Simulation summary

Cu₇In₃ with Co substituted for 6 of the 28 Cu atoms by DFT (r2SCAN) (remark: it fails the test of stability) -> relative volume of formation -8.86 %, formation energy (E_form) 0.0287 eV/atom, ΔE vs. competing phases 0.0586 eV/atom
CrMoHf (Imma) by DFT (r2SCAN) -> energy above hull (E_hull) 53 meV/atom, crystal binding energy relative to isolated atoms 5.19 eV atom⁻¹, total DOS at the Fermi energy 0.56 per eV per atom, Sommerfeld parameter γ from the bare DOS at EF 3.99 mJ/(mol K²), D_calc 10.83 g/cm3, formation energy E_f calculated with spin–orbit coupling (SOC) -0.032 eV atom⁻¹
B2 AlCo (Pm3̄m) by DFT (r2SCAN) -> volume V at T = 300 K 11.51 Å³/atom, density at 300 K 6.20 g/cm3, static bulk modulus 173 GPa, inverse compressibility at 0 K 168 GPa, inverse compressibility at 300 K 165 GPa, Cp(300 K) 43.6 J/(mol K) [expt.: density = 6.14 g/cm³ (B2, from lattice parameters), bulk modulus = 162 GPa (CsCl type)]
AgPt₂Ba₆ (R3) by DFT (r2SCAN) -> energy above hull (E_hull) 44 meV/atom, crystal binding energy relative to isolated atoms 3.45 eV atom⁻¹, total DOS at the Fermi energy 0.84 per eV per atom, Sommerfeld parameter γ from the bare DOS at EF 17.82 mJ/(mol K²), D_calc 5.21 g/cm3, formation energy E_f calculated with spin–orbit coupling (SOC) -0.482 eV atom⁻¹
WC-type MoC by PBEsol+DMFT -> electronic specific-heat coefficient γ 1.028 mJ/(mol K²) [expt.: MoC (phase not stated): Sommerfeld coefficient = 4.4 mJ/(mol K²) (nearly stoichiometric, composition closest to 1:1)]
Sr₅BaO₆ (C2/m) by DFT (r2SCAN) -> vibrational entropy at 50 K 26 J/(mol K), vibrational entropy at 100 K 102 J/(mol K), vibrational entropy at 200 K 244 J/(mol K), vibrational entropy at 298 K 347 J/(mol K), vibrational entropy at 600 K 545 J/(mol K), vibrational entropy at 1000 K 695 J/(mol K)
Ni₄Pt₇ (P1̄), (010) biaxial strain, ε = -1% by PBEsol+DMFT -> electronic specific-heat coefficient γ 78.18 mJ/(mol K²)
NiCo₂Rh (I4/mmm) by PBEsol+DMFT -> electronic specific-heat coefficient γ 42.28 mJ/(mol K²)
PuEuN₂ (R3̄m) by DFT (r2SCAN) -> energy above hull (E_hull) 0.0 meV/atom, crystal binding energy relative to isolated atoms 5.21 eV atom⁻¹, total DOS at the Fermi energy 0.88 per eV per atom, Sommerfeld parameter γ from the bare DOS at EF 8.28 mJ/(mol K²), D_calc 11.16 g/cm3, formation energy E_f calculated with spin–orbit coupling (SOC) -1.508 eV atom⁻¹
Y2C3N6 (C2/m) by DFT (PBEsol) -> lowest q = 0 optical phonon frequency ν_opt (minus sign if imaginary) 109.1 cm⁻¹, mean electronic dielectric constant ε∞ 4.658, coefficient of linear expansion at 300 K averaged over the three principal axes 8.027 ppm/°C, Grüneisen constant γ at 300 K 1.052, molar heat capacity at constant pressure and 300 K 182.2 J/(mol K), S at 298.15 K 184.1 J/(mol K)
MoBa₂O₄ (I4/mmm) by DFT (r2SCAN) -> energy above hull (E_hull) 0.0 meV/atom, crystal binding energy relative to isolated atoms 5.71 eV atom⁻¹, total DOS at the Fermi energy 0.19 per eV per atom, Sommerfeld parameter γ from the bare DOS at EF 3.22 mJ/(mol K²), D_calc 6.57 g/cm3
CoMnN₂ (I4̄2d) by PBEsol+DMFT -> electronic specific-heat coefficient γ 12.720 mJ/(mol K²)
Ir₃Cr (Pm3̄m), (110) biaxial strain, ε = +0.75% by PBEsol+DMFT -> electronic specific-heat coefficient γ 18.412 mJ/(mol K²)
Zn₅Na (P6/mmm) by DFT (r2SCAN) -> energy above hull (E_hull) 33 meV/atom, crystal binding energy relative to isolated atoms 1.47 eV atom⁻¹, total DOS at the Fermi energy 0.24 per eV per atom, Sommerfeld parameter γ from the bare DOS at EF 3.42 mJ/(mol K²), D_calc 5.82 g/cm3
L12 Zn₃Ti (Pm3̄m) by DFT (r2SCAN) -> heat capacity at constant volume (50 K) 28.0 J/(mol K), heat capacity at constant volume (100 K) 64.8 J/(mol K), heat capacity at constant volume (200 K) 88.4 J/(mol K), heat capacity at constant volume (298 K) 94.4 J/(mol K), heat capacity at constant volume (600 K) 98.4 J/(mol K), heat capacity at constant volume (1000 K) 99.2 J/(mol K)
Mg3Rh2Ag2 (Cmmm) by DFT (r2SCAN) -> energy above hull (E_hull) 63 meV/atom, crystal binding energy relative to isolated atoms 3.42 eV atom⁻¹, total DOS at the Fermi energy 0.30 per eV per atom, Sommerfeld parameter γ from the bare DOS at EF 5.04 mJ/(mol K²), D_calc 7.12 g/cm3